Simulation summary

[LDA] ZrTiIr6 (Fm-3m): unit cell volume (32 atoms) = 461.0 Å³